LaYPd4Sn2 (P-6m2)
functional: PBEsol + SOC
superconducting gap: 0.034 meV
London penetration depth: 50 nm
coherence length: 2400 nm
Sommerfeld coefficient with phonon enhancement: 15 mJ/(K² mol of formula units)
states of both spins at Fermi level: 0.55 per eV per atom
plasma energy: 4.7 eV